SrMnNO₂ (#123) was studied in PBE (remark: another spin order may be lower), where its M_tot equals 1.95 μB per formula unit.

Cs₄MgIn₂As₄ (#49) was studied in r2SCAN, where its magnetic moment per formula unit equals 0.00 μB.

FeRh3AlGa (I4/mmm) was studied in PBEsol+SOC (remark: another spin order may be lower), where its total spin moment equals 4.12 μB/formula unit.

Within r2SCAN, La₅Hg₂ (#15) is found to have a total spin moment of 0.00 μB per formula unit.

IrCo (#221) was studied in revTPSS (remark: not the ground state), where its net moment per formula unit equals 2.94 μB.

BaYCuSe3 (Cmcm) was studied in r2SCAN+rVV10, where its total magnetic moment equals 0.00 μB per formula unit.

Within r2SCAN, Zn2NCl (P21) is found to have a total magnetization per formula unit of 0.00 μ_B.

Within r2SCAN+rVV10, SrThSnTe4 (I212121) is found to have a total magnetization per formula unit of 0.00 μ_B.

Cu₂Al₂Te₃S (#5) was studied in r2SCAN+rVV10, where its magnetic moment equals 0.00 μB per formula unit.

Within r2SCAN, NaCu₅S₃ (#15) is found to have a total magnetic moment per formula unit of 0.00 μB.

FeF₂ (#12) was studied in r2SCAN+U (remark: the magnetic order is undecided), where its magnetic moment equals 0.00 μB/formula unit.

Within PBEsol, NbVSe₅ (#8) (remark: another spin order may be lower) is found to have a net magnetic moment of 0.78 μB per formula unit.